formula	space group	theory	result
AlV2F9	#164	r²SCAN+U	unit cell volume (Z = 1) 162.0 Å³
Rb2PbCdCl6	#123	PET-MAD-S 1.6 (machine-learned potential)	cell volume 323.6 Å³; number of formula units Z 1
MgCu2GeTeSe3	#8	PBEsol	volume of the unit cell (16 atoms) 377.0 Å³
corundum (aluminium oxide)	-	LDA	cell volume V (hexagonal axes, Z = 6) 249.2 Å³
Ag2ZnSiO4	#7	PBEsol	unit-cell volume 204.6 Å³; number of atoms in the cell 16; volume per atom 12.79 Å³
Sc5As4Se	#71	r2SCAN	unit cell volume (20 atoms) 409.6 Å³; volume per atom 20.48 Å³
Ti3Al	Fm-3m	LDA	volume of the unit cell (16 atoms) 250.2 Å³
antiperovskite Nd3InC	-	r2SCAN	cell volume V (Z = 1) 135.3 Å³; volume per atom 27.06 Å³